Calculated properties

C4H10I3NZr (P-1) was studied in HSE06 hybrid DFT, where its calculated bandgap equals 2.91 eV. In₂AlGa₃P₆ (No. 1) was studied in SOGGA11, where its calculated bandgap equals 1.11 eV. LiBS₂ (lithium metathioborate) (No. 122) was studied in DFT-LDA, where its calculated bandgap equals 2.05 eV. NH₄MoO₃(IO₃) (No. 33) was studied in r²SCAN+U, where its calculated bandgap equals 3.06 eV. Within HSE06 hybrid DFT, K₂CuPt₂O₆ (No. 12) is found to have a calculated bandgap of 3.40 eV. Within HSE06 hybrid DFT, tetragonal calcium titanate is found to have a calculated bandgap of 3.84 eV. In experiments on CaTiO3 (perovskite), the band gap is 3.5 eV (approximate value). Cu2ScAlS3Se (P1) was studied in HSE06 hybrid DFT, where its calculated bandgap equals 2.72 eV. SrCaVMoO₆ (No. 77) was studied in r2SCAN meta-GGA, where its calculated bandgap equals 0.24 eV. Within HSE06 hybrid DFT, Mg₂ZnNpO₆ (No. 146) is found to have a calculated bandgap of 3.53 eV. KScPo₂ (No. 194) was studied in DD-RSH-CAM, where its calculated bandgap equals 1.29 eV. Within r2SCAN meta-GGA, TbRu2B2 (I4/mmm) (-1.5% uniaxial strain along [110]) is found to have a calculated bandgap of 0.00 eV. Within an optimally tuned hybrid with spin-orbit coupling, P₂Se₅ (phosphorus pentaselenide) (No. 14) (using the r2SCAN-rVV10 relaxed structure) is found to have a calculated bandgap of 2.40 eV. K₂TlPaTe₄ (No. 10) was studied in HSE06 hybrid DFT, where its calculated bandgap equals 1.15 eV. Within HSE06 hybrid DFT, CuNpTiS₄ (No. 74) is found to have a calculated bandgap of 0.00 eV. Within HSE06+D3, COTe (R3m) is found to have a calculated bandgap of 3.98 eV. Within HSE06 hybrid DFT, a (1 1 0)-oriented surface of MgZrPtAg (No. 216) (film 9.3 angstroms in thickness) is found to have a calculated bandgap of 0.00 eV.